First-principles data

With r2SCAN+rVV10, we obtain for amorphous Ge16S84 (remark: a learned potential made the glass) a density of 2.326 g/cm³, a Young's modulus of 9.755 GPa, a mean coordination of 2.320, a mean bond length of 2.158 Å and a formation energy of -0.097 eV/atom.
With DFT (PBEsol), we obtain for Co2Pt (space group C2/m) (non-spin-polarized) a volume of 11.7 Å³ per atom.
Calculations on a (021)-oriented Ca3Ni2Sn7 surface (space group Cmmm) (non-spin-polarized) with r2SCAN+rVV10 yield a work function of 3.33 eV.
Calculations on Fe3V2O8 (space group Cmc21) with r2SCAN+U yield a calculated band gap of 0.91 eV.
Calculations on BaAg4As3 (space group P4/mmm) with DFT (r2SCAN) yield a nearest neighbours (As–As) of 2.48 Å, a nearest neighbours (Ag–As) of 2.72 Å and a nearest neighbours (Ba–As) of 3.47 Å.
With r2SCANh, we obtain for PrY17Ir6O36 (space group P1) a density of 6.87 g/cm³ and an energy above competing phases of 61 meV/atom.
Calculations on the iron–indium complex (Fe_Ga–In_Ga) in beta-gallium oxide with hybrid DFT (HSE06) yield a net spin moment (charge 0) of 5 μB and a net spin moment (charge -1) of 4 μB.
With DFT (r2SCAN), we obtain for K3InC12O12F18 (space group P-3) a bulk over shear modulus of 2.10, a longitudinal sound speed of 2.71 km/s, a transverse sound speed of 1.46 km/s, a mean sound speed of 1.63 km/s, a Debye temperature of 201 K and a minimum lattice thermal conductivity of 0.54 W/(m K).
Calculations on Ru3AsP (space group P3m1) (superlattice period 1 + 1) with hybrid DFT (HSE06) yield a calculated band gap of 0.00 eV.
Calculations on Zr2OsPtSb2 (space group I-42d) with DFT (r2SCAN) yield a calculated least direct gap of 1.65 eV and a calculated band gap with spin-orbit coupling of 1.38 eV.
With r2SCAN and HSE06, we obtain for LaCoN3 (space group P-1) a strongest infrared line of 1738 cm-1, a strongest infrared line's intensity of 7871 km/mol, a total infrared intensity of 10385 km/mol and a highest polar longitudinal frequency of 1862 cm-1.
Calculations on orthorhombic P2O5 (100)/tetragonal Ca4Sb2O (001) with r2SCAN+rVV10 with HSE06 band edges yield a valence offset (film less substrate) of -7.16 eV and a conduction offset (film less substrate) of -0.91 eV.
Calculations on the (111) face of yttrium iridate (Y2Ir2O7) (space group Fd-3m) (terminated by 3 O, with YIr3 beneath and, on the other side, terminated by 3 O, with O beneath) with DFT (r2SCAN) yield a mean surface energy of 1.45 J/m² and a mean tensile surface stress averaged over directions of 2.1 N/m.
With DFT (r2SCAN), we obtain for SmRhIn (space group P-62m) a shear modulus of 31 GPa and a Young's modulus of 85 GPa.
With hybrid DFT (HSE06), we obtain for ordered Cs0.75Na0.25MgTeCl (space group P-43m) a calculated band gap of 3.88 eV.
Calculations on Ti2Au2In (space group P4/mbm) with DFT (r2SCAN) yield a states at the Fermi level per eV per atom of its element (Ti 3d) of 0.69, a states at the Fermi level per eV per atom of its element (Au 5d) of 0.064, a states at the Fermi level per eV per atom of its element (In 5s) of 0.028 and a states at the Fermi level per eV per atom of its element (In 5p) of 0.11.
Calculations on amorphous Fe67Ta18B15 with DFT (r2SCAN) (remark: a learned potential made the glass) yield a density of 9.932 g/cm³, a mean coordination of 12.19, a mean bond length of 2.567 Å and a formation energy of 0.048 eV/atom.
With DFT (r2SCAN), we obtain for Y10Ga3Sb3 (space group P-62m) an electrons per atom (filled shells, Y 4d) of 2.0, a band centre from the Fermi level (filled shells, Y 4d) of -1.68 eV, an electrons per atom (filled shells, Ga 4s) of 1.2, a band centre from the Fermi level (filled shells, Ga 4s) of -5.98 eV, an electrons per atom (filled shells, Ga 4p) of 2.6 and a band centre from the Fermi level (filled shells, Ga 4p) of -1.33 eV.
Calculations on a random solid solution of HgSe1−xTex (x = 0.5) (space group P3_221) with hybrid DFT (HSE06) yield a gaps to the conduction edge at other points (M) of 1.34 eV.
Calculations on free carriers (electrons) in CaSO4·2H2O (space group C2/c) with r2SCAN with spin–orbit coupling yield a Seebeck coefficient at 300 K (doping 1e+18 per cm³) of -415 μV/K, a Seebeck coefficient at 300 K (doping 1e+19 per cm³) of -224 μV/K and a Seebeck coefficient at 300 K (doping 1e+20 per cm³) of -74 μV/K.
Calculations on a lithium-on-calcium substitution (Li_Ca) in CaGe2O5 (space group Pbam) (in the growth regime where the defect forms most readily) with r2SCAN with HSE06 band edges (remark: further charges may be stable) yield a formation energy with Fermi level at valence band top (charge +1) of 2.67 eV, a formation energy with Fermi level at valence band top (charge 0) of 2.02 eV and a formation energy with Fermi level at valence band top (charge -1) of 3.66 eV.
With r2SCAN+rVV10, we obtain for Be(0001) on AlN(11−20) (wurtzite structure) (remark: this method failed its lab check) a work of separation of 1.87 J/m², a work of adhesion (at most twice the metal's surface energy) of 1.87 J/m² and a contact angle of 94 degrees.
With r2SCAN+rVV10, we obtain for ordered KIn0.5Al0.5Se2 (space group I-4) a hole mass (in the ab plane) of 1.3 m_e and a hole mass (along c) of 0.48 m_e.
Calculations on rock-salt neodymium monotelluride with r2SCAN+rVV10 yield an energy of formation of -1.69 eV per atom. In the lab, NdTe (Fm-3m) shows a formation enthalpy of -72 kcal/mol (298 K).
With hybrid DFT (HSE06), we obtain for NbW3 (space group P4/mmm) a lowest optical phonon at the zone centre (negative if imaginary) of 156.2 cm⁻¹.
Calculations on Zr0.72Ta0.21Lu0.07O2.07 glass with r2SCAN+rVV10 (remark: a learned potential made the glass) yield a harmonic heat capacity (500 K) of 0.459 J/(g K) and a harmonic heat capacity (600 K) of 0.475 J/(g K).
With r2SCAN+SOC, we obtain for Ca2RuGaN (space group P4/mmm) an energy of formation of -0.58 eV per atom.
With DFT (r2SCAN), we obtain for WPd3Pt4 (space group I4/mmm) a states at the Fermi level of 0.62 per eV per atom.
With r2SCAN+U+rVV10, we obtain for CuMnCl5 (space group C2/c) a site moments (Cu) of -0.58 μB and a site moments (Mn) of 3.82 μB.
Calculations on 2H-niobium diselenide (+1.5% equibiaxial strain in (0001)) with DFT-LDA yield a lowest optical phonon at the zone centre (negative if imaginary) of 20.07 cm⁻¹.
Calculations on Zr2Au6Al (space group C2/m) with DFT (r2SCAN) yield a field gradient Vzz (Zr) of -3.73 ×10²¹ V/m², a field gradient's asymmetry (Zr) of 0.86, a quadrupole coupling size (Zr) of 15.9 MHz, a highest NQR line (Zr) of 4.30 MHz, a field gradient Vzz (Al) of -0.75 ×10²¹ V/m² and a field gradient's asymmetry (Al) of 0.36.
With DFT (r2SCAN), we obtain for AuCu2Ag (space group P4/mmm) a volume of 14.5 Å³ per atom.